Calculated properties

FePd6Sb (P4/mmm) by r²SCAN => mean net atomic charge of Fe from Bader analysis 0.86 e, mean net atomic charge of Pd from Bader analysis -0.25 e, mean net atomic charge of Sb from Bader analysis 0.65 e
cubic Rb$_2$LiErCl$_6$ (Fm-3m) by r²SCAN+rVV10 => mean net atomic charge of Rb from Bader analysis 0.89 e, mean net atomic charge of Li from Bader analysis 0.91 e, mean net atomic charge of Er from Bader analysis 2.11 e, mean net atomic charge of Cl from Bader analysis -0.80 e
monoclinic Ca$_3$GaAl$_3$ (C2/m) by r²SCAN => mean net atomic charge of Ca from Bader analysis 1.33 e, mean net atomic charge of Ga from Bader analysis -1.74 e, mean net atomic charge of Al from Bader analysis -0.75 e
La2CuIn2 (C2/m) by r²SCAN => mean net atomic charge of La from Bader analysis 1.34 e, mean net atomic charge of Cu from Bader analysis -0.71 e, mean net atomic charge of In from Bader analysis -0.98 e